Calculated properties

r2SCAN run on B3 H12 K1 Sr1 in Pna2₁, No. 33 finished: largest longitudinal piezoelectric stress constant = 0.10 C m⁻², max. thickness-mode k² = 0.6 %, maximum thickness-shear electromechanical coupling coefficient k² = 0.5 %, largest thin-film piezoelectric coefficient e31,f = 0.05 C m⁻², highest figure of merit for piezoelectric energy harvesting = 0.05 GPa
r2SCAN run on La-Pd-Au compound LaPd₂Au in R3̄m, No. 166 finished: 5d-projected electron count per Au site in the occupied bands = 9.6, occupied Au 5d band center relative to the Fermi level = -4.47 eV
r2SCAN run on ZnIn4P4Se in R3m finished: theoretical band gap Eg = 1.0 eV
PBEsol run on cesium rhodium fluoride Cs₃RhF₆ in R3̄, No. 148 (remark: doubtful) finished: electron band mass = 2.16 m0